With LDA, we obtain for K2MgBr2Cl2 (space group I4/mmm, #139) a unit cell volume of 370.1 Å³ and a number of formula units Z of 2.
With PET-MAD-S 1.6+D3(BJ) (machine-learned potential), we obtain for caesium potassium antimonide (CsK2Sb) (space group Fm-3m, #225) a unit cell volume of 613.2 Å³ and a number of formula units Z of 4.
With PET-OMat-S (machine-learned potential), we obtain for CaMgHfZrN4 (space group P2/m, #10) a unit cell volume of 99.98 Å³, a number of atoms in the cell of 8 and a volume per atom of 12.50 Å³.
With r²SCAN, we obtain for Ir2CuPtAl4 (space group C222, #21) a unit cell volume (16 atoms) of 219.8 Å³ and a volume per atom of 13.74 Å³.
With PBEsol+D3, we obtain for dibarium silicate (Ba2SiO4) (space group I4/mmm, #139) a unit cell volume (Z = 2) of 190.0 Å³ and a volume per atom of 13.57 Å³.
Calculations on NpSn3 (space group P4/mmm, #123) with BEEF-vdW yield a unit cell volume of 104.0 Å³ and a number of formula units Z of 1.
With GGA-PBEsol, we obtain for InAlP2 (space group F-43m, #216) a unit cell volume of 1457 Å³ and a number of formula units Z of 16.
Calculations on willemite-II trisilicon tetranitride with vdW-DF yield a unit cell volume (Z = 4) of 279.7 Å³.
Calculations on Nb4Fe2NiPtSn4 (space group I-4, #82) with MACE-MPA-0 (machine-learned potential) yield a unit cell volume of 439.2 Å³ and a number of formula units Z of 2.
With r²SCAN, we obtain for Ta3N (space group P6322, #182) a unit cell volume of 117.9 Å³ and a number of atoms in the cell of 8.
With r²SCAN, we obtain for TlInBr3 (space group R3) a unit cell volume (hexagonal axes, 30 atoms) of 1099 Å³.
Calculations on Sc4LiCu2Zn (space group R-3m, #166) with r²SCAN+SOC yield a unit cell volume (hexagonal axes, 24 atoms) of 432.5 Å³.
With HSEsol, we obtain for KTiTaO5 (space group Pnma, #62) a unit cell volume of 441.0 Å³, a number of atoms in the cell of 32 and a volume per atom of 13.78 Å³.
Calculations on K2Zn2PAs (space group P-6m2) with r²SCAN yield a unit cell volume of 151.2 Å³, a number of formula units Z of 1 and a volume per atom of 25.21 Å³.
Calculations on AlGa3N2P2 (space group P3m1) with r²SCAN yield a unit cell volume (8 atoms) of 125.0 Å³.
Calculations on L12 yttrium trialuminide (space group Pm-3m, #221) with LDA yield a unit cell volume (Z = 1) of 73.35 Å³.